* wurtzite magnesium sulfide: r2SCAN unit cell volume 90.30 Å³, number of formula units Z 2
* InTi3N5 (space group P63/mmc): r2SCAN unit cell volume 242.8 Å³, number of formula units Z 2
* hexagonal Ag₂UF₆ (space group P-62m, No. 189): HSE06 unit cell volume 128.3 Å³, number of atoms in the cell 9
* TaIrSi (space group F-43m): r2SCAN unit cell volume (12 atoms) 207.2 Å³
* rhombohedral Mg₃CdSTe₃ (space group R3m, No. 160): B3LYP unit cell volume (hexagonal axes) 771.2 Å³, number of formula units Z 3
* SnGeSi (space group Imm2): r2SCAN unit cell volume 306.4 Å³, number of formula units Z 4
* tetragonal CSi₅ (space group I-4m2, No. 119): MEAM (force field) unit cell volume (12 atoms) 201.2 Å³
* orthorhombic ordered TaGe₀.₂₅Sn₀.₇₅ (space group Cmmm, No. 65): PBEsol unit cell volume (16 atoms) 298.6 Å³, volume per atom 18.67 Å³